Calculated properties

- La2LuTl (P4/mmm): DFT-r2SCAN D_calc 8.95 g/cc, E_hull (compound itself excluded from the hull) 72 meV/atom, E_coh 3.82 eV/atom, DOS at EF 0.88 per eV per atom
- Mg2Cr3O8 (P6_3mc): r2SCAN+U D_calc 4.09 g/cc, E_hull (compound itself excluded from the hull) 72 meV/atom
- Ca3Rh3SiAs2 (P-62m): DFT-r2SCAN D_calc 6.15 g/cc, E_coh 4.66 eV/atom, DOS at EF 0.328 per eV per atom
- La2MnVO6 (C2/m): r2SCAN+rVV10 D_calc 6.55 g/cc, E_hull (compound itself excluded from the hull) 32 meV/atom, E_coh 6.58 eV/atom
- TaWTe2 (P-6): rev-vdW-DF2 D_calc 9.29 g/cc, E_hull (compound itself excluded from the hull) 215 meV/atom, DOS at EF 0.65 per eV per atom
- SrAg4Si2 (Cmmm): DFT-r2SCAN D_calc 7.03 g/cc, E_hull (compound itself excluded from the hull) 34 meV/atom, E_coh 3.42 eV/atom, DOS at EF 0.35 per eV per atom
- CuHg2GaO4 (P2/m): DFT-r2SCAN D_calc 8.36 g/cc, E_coh 3.13 eV/atom, DOS at EF 0.051 per eV per atom
- Eu2MgPd2 (Immm): DFT-PBE D_calc 7.40 g/cc, E_hull (compound itself excluded from the hull) -1 meV/atom, E_coh 3.22 eV/atom, DOS at EF 0.83 per eV per atom
- antiperovskite Ba3SnO: DFT-r2SCAN D_calc 5.55 g/cc, E_hull (compound itself excluded from the hull) -58 meV/atom, E_coh 4.07 eV/atom, DOS at EF 0.02 per eV per atom
- MnCo4P (Cmcm): DFT-r2SCAN D_calc 7.98 g/cc, E_coh 4.46 eV/atom, DOS at EF 0.581 per eV per atom
- Na2SnS3 (Cc): DFT-r2SCAN D_calc 2.87 g/cc, E_coh 3.32 eV/atom; vs lab value: Na2SnS3 (α (low-temperature), monoclinic, C2/c): density = 3.43 g/cm³ (calculated from X-ray cell)
- dibarium ferrite (Imma): r2SCAN+U D_calc 5.85 g/cc, E_hull (compound itself excluded from the hull) 20 meV/atom
- Cr3GaN (P-4m2): DFT-r2SCAN D_calc 6.35 g/cc, E_coh 3.97 eV/atom, DOS at EF 0.482 per eV per atom
- CsNiH2 (Cmcm): DFT-r2SCAN D_calc 4.17 g/cc, E_hull (compound itself excluded from the hull) 44 meV/atom, E_coh 2.68 eV/atom, DOS at EF 0.19 per eV per atom
- LaRuRhP2 (P4/nmm): DFT-r2SCAN D_calc 7.52 g/cc, E_hull (compound itself excluded from the hull) 35 meV/atom, E_coh 5.65 eV/atom, DOS at EF 0.53 per eV per atom
- Cu2CdHfTe4 (P-42m): DFT-r2SCAN D_calc 6.39 g/cc, E_hull (compound itself excluded from the hull) 33 meV/atom, E_coh 3.56 eV/atom